* CuHgF7 in C2/c: r2SCAN meta-GGA modulus of rigidity (G) 9 GPa, E-modulus 24 GPa
* Cu2O4W in P-1: r2SCAN meta-GGA n(Cu 3d) per atom summed over filled states 9.6, centre of gravity of the occupied Cu 3d states with respect to the top of the valence band -1.56 eV, n(W 5d) per atom summed over filled states 3.2, centre of gravity of the occupied W 5d states with respect to the top of the valence band -6.35 eV, n(O 2p) per atom summed over filled states 4.9, centre of gravity of the occupied O 2p states with respect to the top of the valence band -5.28 eV
* Ce2Cl4F3K in Cmmm: r2SCAN+U CBM effective mass 24.00 m₀
* AuN3Y4 in P63/mmc: r2SCAN meta-GGA local magnetic moment on Au 0.10 μ_B
* MgSn5Te6 in C2/m, (131)-oriented surface, Te-terminated, with MgSn5Te4 beneath, from the bulk band edges: r2SCAN+rVV10 surface ionization potential (IP) 4.01 eV
* orthorhombic Cd2O4Sn: r2SCAN meta-GGA formation energy relative to the convex hull 0.0 meV/atom, cohesive energy 3.94 eV per atom, ρ 7.62 g/cc, ΔEf with SOC -1.544 eV per atom
* PdSe6Ta2 in C2/m: r2SCAN+rVV10 monolayer thickness t (top to bottom atomic plane) 3.87 angstrom, layer-to-layer distance in the crystal 6.21 angstrom, min. interlayer contact length 3.55 angstrom
* GeMoY in P4/nmm: DFT (PBEsol) ρ 7.385 g/cc, average nearest-neighbor distance ⟨dNN⟩ 2.742 angstrom, lattice parameter a 3.887 angstrom, cell length c 7.664 angstrom, ⟨d⟩ from the Mo site to its 8 NNs 2.709 angstrom
* FeB-type YCu in Pnma: r2SCAN meta-GGA orbital-resolved DOS at EF for Y 4d (eV⁻¹ per Y atom) 0.81, orbital-resolved DOS at EF for Cu 3d (eV⁻¹ per Cu atom) 0.061
* delafossite CoO2Pd in R-3m, point defect Au_Co, 1-in-7 replacement: r2SCAN meta-GGA electronic density of states near the Fermi level (within about 0.4 eV) 0.378 states/eV per atom
* Br12LiMn5 in C2/m: r2SCAN+U+rVV10 n(Mn 3d) per atom summed over filled states 5.2, occupied Mn 3d band centre relative to EF -3.48 eV, n(Br 4p) per atom summed over filled states 5.5, occupied Br 4p band centre relative to EF -2.27 eV
* Mn2Au4Pd3 in C2/m: r2SCAN meta-GGA (remark: not the ground state) atomic volume 16.1 A^3/atom
* CuS2V in P63/mmc: r2SCAN meta-GGA formation energy relative to the convex hull 134 meV/atom, cohesive energy 4.41 eV per atom, ρ 4.52 g/cc
* ClHgLiO in Pmma: HSE06 hybrid DFT calculated bandgap energy 3.15 eV
* Co3Si2 in R-3m, in the unit cell of Co3Ge2: r2SCAN meta-GGA (remark: without LO-TO splitting) ω_max(Γ) 405 1/cm
* C2CsO6Sr in C2/c: r2SCAN meta-GGA Bader partial charge averaged over Cs sites 0.91 e, Bader partial charge averaged over Sr sites 1.72 e, Bader partial charge averaged over C sites 2.39 e, Bader partial charge averaged over O sites -1.23 e
* Cd4Ti8N7 in R-3m: r2SCAN meta-GGA atomic volume 12.2 A^3/atom
* ordered Ga0.5Al0.5N in P3m1, (10-10)-oriented surface, GaN-terminated, with AlN beneath, from the bulk band edges: HSE06 hybrid DFT surface electron affinity 2.24 eV
* Au6CuPt in P4/mmm: r2SCAN meta-GGA K0 167 GPa
* Se2Sn in R-3m: r2SCAN with spin–orbit coupling (remark: The undoped crystal's own electrons and holes change the coefficient by 10 μV/K or more up to 10¹⁹ per cm³ at 600 K and up to 10²⁰ at 900 K, and the second set's often at heavier doping and lower temperature too. Those values, of which some even have their sign reversed, hang on the gap, and on giving electrons and holes the same relaxation time. r2SCAN usually makes a gap too narrow. HSE06 gives these bands a gap of 0.95 eV) thermopower of the undoped material at room temperature assuming DOS-proportional scattering -974 uV/K, thermopower of the undoped material at 600 K assuming DOS-proportional scattering -507 uV/K, thermopower of the undoped material at 900 K assuming DOS-proportional scattering -348 uV/K
* IrMoTaTi in F-43m: DFT (PBEsol) bulk resistivity at room temperature 10.4 μΩ-cm
* Sc3Mg3PtAu2 in P-62m: r2SCAN meta-GGA real part of the dielectric function at 633 nm -7.7, ε″(633 nm) 13
* alpha-O7P2Sn2, mobile electrons: HSE06 with spin–orbit coupling Seebeck coefficient at 900 K and a carrier concentration of 1e+18 cm⁻³ -689 uV/K, Seebeck coefficient at 900 K and a carrier concentration of 1e+19 cm⁻³ -491 uV/K, Seebeck coefficient at 900 K and a carrier concentration of 1e+20 cm⁻³ -296 uV/K, Seebeck coefficient at 900 K and a carrier concentration of 1e+21 cm⁻³ -119 uV/K
* As3Ga2In3P2 in Imm2, biaxial ε∥ = -1.2%, (010) plane: r2SCAN meta-GGA calculated lowest direct bandgap 0.648 eV